Simulation summary

Compound & Symmetry & Case & Theory & Remark & Result \\
\hline
tetragonal Ti$_{2}$SiAsTe$_{2}$ & P$\bar{4}$m2, No. 115 & - & r²SCAN+rVV10 & - & exfoliation energy 26.4 meV/Å²; exfoliation energy 57 meV/atom; layer states at Fermi level 0.33 per eV per atom; layer work function 4.81 eV; layer thickness between outermost nuclei 6.59 Å \\
Ti3Nb2Pt & Cmmm & - & r2SCAN meta-GGA & - & permittivity at 633 nm (ε1) -5.5; permittivity at 633 nm (ε2) 24 \\
tetragonal Lu$_{2}$Au$_{2}$Sn & P4$_{2}$/mnm, No. 136 & - & r2SCAN meta-GGA & - & electrons per atom (filled shells, Sn 5s) 1.4; band centre from the Fermi level (filled shells, Sn 5s) -7.61 eV; electrons per atom (filled shells, Sn 5p) 2.9; band centre from the Fermi level (filled shells, Sn 5p) -2.98 eV \\
BaCoS2 & P-1 & - & r2SCAN meta-GGA & - & energy above hull 53 meV/atom; cohesive energy 4.58 eV/atom; density 4.68 g/cm³ \\
trigonal MgBeF$_{4}$ & P3$_{1}$21, No. 152 & - & r²SCAN+rVV10 & - & formation energy -3.58 eV per atom \\
monoclinic Sn$_{2}$S$_{3}$ & P2$_{1}$/m, No. 11 & conduction electrons & HSE06 + spin-orbit coupling & - & Seebeck coefficient at 900 K (doping 1e+18 per cm³) -572 μV/K; Seebeck coefficient at 900 K (doping 1e+19 per cm³) -475 μV/K; Seebeck coefficient at 900 K (doping 1e+20 per cm³) -284 μV/K; Seebeck coefficient at 900 K (doping 1e+21 per cm³) -123 μV/K \\
Ca2NiSi3 & Fmmm & - & r2SCAN meta-GGA & - & bulk modulus 77 GPa \\
tetragonal UAs$_{2}$ & P4/nmm, No. 129 & (101) surface, outermost layer As, subsurface As and U & r2SCAN meta-GGA & - & work function 4.93 eV \\
Na3PO3S & R3c & - & r2SCAN meta-GGA & - & distance to the next valence band 0.00 eV \\
Ti2WSi2 & P4/mbm & - & r2SCAN meta-GGA & - & colour CIELAB (L*) 76; colour CIELAB (a*) -1; colour CIELAB (b*) 1; colour CIELAB (C*) 2 \\
NiAs-type IrSn & P63/mmc & at 3 GPa & HSE06 hybrid DFT & without LO-TO splitting & highest zone-center phonon 182 cm⁻¹ \\
Ba2Zr6PCl17 & I4/m & - & HSE06 hybrid DFT & - & sizes of the largest moments within atomic spheres (Zr) 0.32 μB \\
tetragonal Mg$_{2}$AgBi & P4/mmm, No. 123 & - & r2SCAN meta-GGA & - & calculated band gap with spin-orbit coupling 0.00 eV \\
tetragonal ZrTi$_{2}$Pt$_{4}$Sb$_{4}$ & I$\bar{4}$2m, No. 121 & conduction electrons & r²SCAN + spin-orbit coupling & The undoped crystal's own electrons and holes change the coefficient by 10 μV/K or more up to 10¹⁹ per cm³ at 900 K, and the second set's often at heavier doping and lower temperature too. Those values hang on the gap, and on giving electrons and holes the same relaxation time. HSE06 gives these bands a gap of 1.40 eV & Seebeck coefficient at 600 K (doping 1e+18 per cm³) -641 μV/K; Seebeck coefficient at 600 K (doping 1e+19 per cm³) -445 μV/K; Seebeck coefficient at 600 K (doping 1e+20 per cm³) -258 μV/K; Seebeck coefficient at 600 K (doping 1e+21 per cm³) -114 μV/K \\
BaGeAs & - & (11$\bar{2}$0)-oriented film, about 9 Å thick, with phosphorus in place of the outermost arsenic & MS1 & - & work function 3.01 eV \\
ErNi₂Si₂ & I4/mmm & - & r2SCAN meta-GGA & - & nearest neighbours (Ni–Si) 2.28 Å; nearest neighbours (Er–Si) 3.02 Å \\
monoclinic Ba$_{4}$PtAg$_{2}$ & C2/m, No. 12 & (110) surface, slab thickness = 13.5 Å & MACE-MPA-0 (machine-learned potential) & - & surface energy 0.37 J/m² \\
GaSn2Sb & I-42d & - & r²SCAN+rVV10 & - & field gradient Vzz (Ga) -0.63 ×10²¹ V/m²; field gradient's asymmetry (Ga) 0.00; quadrupole coupling size (Ga) 2.62 MHz; highest NQR line (Ga) 1.31 MHz; field gradient Vzz (Sn) -23.3 ×10²¹ V/m²; field gradient's asymmetry (Sn) 0.56 \\
rhombohedral CaMgS$_{2}$ & R$\bar{3}$m, No. 166 & - & HSE06 hybrid DFT & - & calculated least direct gap 4.71 eV \\
monoclinic Ho$_{2}$O$_{2}$(SO$_{4}$) & C2/c, No. 15 & conduction electrons & r²SCAN + spin-orbit coupling & - & Seebeck coefficient at 300 K (doping 1e+18 per cm³) -517 μV/K; Seebeck coefficient at 300 K (doping 1e+19 per cm³) -321 μV/K; Seebeck coefficient at 300 K (doping 1e+20 per cm³) -143 μV/K; Seebeck coefficient at 300 K (doping 1e+21 per cm³) -36 μV/K \\
TiO$_{2}$(100) [P4$_{2}$/mnm] grown on LiTaO$_{3}$(11$\bar{2}$0) & - & - & r²SCAN+rVV10 with HSE06 band edges & - & valence offset (film less substrate) 1.02 eV; conduction offset (film less substrate) -0.85 eV \\
Mg2PN3 & Cmc21 & Si on N's site, site 8b at 0.14 0.2 0.55 & r²SCAN with HSE06 band edges & - & zero phonon line (hole capture at charge -1) 2.56 eV; relaxation energy (hole capture at charge -1) 0.71 eV; mean phonon energy (hole capture at charge -1) 74 meV; lower bound on the Huang Rhys factor (hole capture at charge -1) 9.5; classical barrier to nonradiative capture (hole capture at charge -1) 1.22 eV; emission peak if radiative (hole capture at charge -1) 1.85 eV \\
trigonal RbInUCl$_{6}$ & P$\bar{3}$1c, No. 163 & - & HSE06 hybrid DFT & - & sizes of the largest moments within atomic spheres (U) 1.88 μB \\
Rb2SnTe5 & I4/mcm & - & r²SCAN+rVV10 & - & hole mass (in the ab plane) 1.8 m_e; hole mass (along c) 0.42 m_e \\